PBE gives rocksalt scandium phosphide a conventional cell volume (Z = 4) of 149.9 Å³.
r2SCAN gives K2MgH4 (space group I4/mmm) a unit cell volume (14 atoms) of 217.6 Å³.
EAM (force field) gives Fe2Co3Ni3 (space group P-4m2) a unit cell volume (8 atoms) of 89.42 Å³.
optB88-vdW predicts that Hf3Nb3CoSb2 (space group P-62m) has a volume of the conventional unit cell (9 atoms) of 175.3 Å³.